First-principles data

Q: What does r2SCAN + SOC give for conduction electrons in Pb2O3 (dilead trioxide) [Cmcm, #63]?
A: The Seebeck coefficient at 300 K (doping 1e+18 per cm³) is -408 μV/K, the Seebeck coefficient at 300 K (doping 1e+19 per cm³) is -217 μV/K, the Seebeck coefficient at 300 K (doping 1e+20 per cm³) is -72 μV/K and the Seebeck coefficient at 300 K (doping 1e+21 per cm³) is -24 μV/K.